Computed values

compound & space group & method & mean Bader basin volume V_Bader of Ag [Å³] & mean Bader basin volume V_Bader of Sr [Å³] & mean Bader basin volume V_Bader of Y [Å³] & mean Bader basin volume V_Bader of Se [Å³] \\
\hline
SrYAgSe3 & P21/m, No. 11 & r2SCAN+rVV10 & 19.4 & 19.5 & 15.0 & 33.9 \\